DFT results

Task: estimate the r²SCAN+U result for NiCo(TeO3)2 (space group No. 5).
Answer: magnetic moment 0.1 μB per atom